Formula  Space group  Functional  Remark  Net magnetic moment [μB per formula unit]
Ba₂TeCl₂  P3̄m1, trigonal  r2SCAN+rVV10  -  0.00
Li₂VSe₂  Fmm2, orthorhombic  SCAN  another spin order may be lower  3.0